DFT (r2SCAN) gives ZnScY2O [P4/mmm] an Y-site V_zz of -1.55 ×10²¹ V/m², an EFG asymmetry parameter η at the Y site of 0.42, a Sc-site V_zz of -3.82 ×10²¹ V/m², an EFG asymmetry parameter η at the Sc site of 0.00, a magnitude of C_Q(Sc) of 20.3 MHz and a highest NQR transition frequency for Sc of 4.35 MHz.
DFT (r2SCAN) predicts that NiSr2Ge3 [Fmmm] has a Ni-site V_zz of 1.82 ×10²¹ V/m², an EFG asymmetry parameter η at the Ni site of 0.47, a magnitude of C_Q(Ni) of 7.14 MHz and a highest NQR transition frequency for Ni of 3.70 MHz.
DFT (r2SCAN) predicts that RuAgCaF6 [P42nm] has an Ag-site V_zz of 3.18 ×10²¹ V/m², an EFG asymmetry parameter η at the Ag site of 0.96, a Ca-site V_zz of 2.00 ×10²¹ V/m², an EFG asymmetry parameter η at the Ca site of 0.01, a magnitude of C_Q(Ca) of 1.97 MHz and a highest NQR transition frequency for Ca of 0.423 MHz.
r²SCAN+U predicts that Co3LaO6 [C2/m] has a La-site V_zz of -28.4 ×10²¹ V/m², an EFG asymmetry parameter η at the La site of 0.00, a magnitude of C_Q(La) of 141 MHz and a highest NQR transition frequency for La of 30.3 MHz.
r²SCAN+rVV10 predicts that NbTa2S6 [C2/m] has a Ta-site V_zz of -14.2 ×10²¹ V/m², an EFG asymmetry parameter η at the Ta site of 0.09, a magnitude of C_Q(Ta) of 1090 MHz, a highest NQR transition frequency for Ta of 233 MHz, a Nb-site V_zz of -6.04 ×10²¹ V/m² and an EFG asymmetry parameter η at the Nb site of 0.55.
DFT (r2SCAN) gives orthorhombic potassium calcium trifluoride [Pnma] a K-site V_zz of -1.20 ×10²¹ V/m², an EFG asymmetry parameter η at the K site of 0.17, a magnitude of C_Q(K) of 1.75 MHz, a highest NQR transition frequency for K of 0.877 MHz, a Ca-site V_zz of 0.39 ×10²¹ V/m² and an EFG asymmetry parameter η at the Ca site of 0.59.
r²SCAN+rVV10 gives SiNF [Pmn21] a F-site V_zz of 11.0 ×10²¹ V/m² and an EFG asymmetry parameter η at the F site of 0.09.
r²SCAN+U predicts that TlCoCl3 [Pbca] has a Tl-site V_zz of 4.20 ×10²¹ V/m², an EFG asymmetry parameter η at the Tl site of 0.47, a Co-site V_zz of 8.41 ×10²¹ V/m², an EFG asymmetry parameter η at the Co site of 0.40, a magnitude of C_Q(Co) of 85.4 MHz and a highest NQR transition frequency for Co of 18.0 MHz.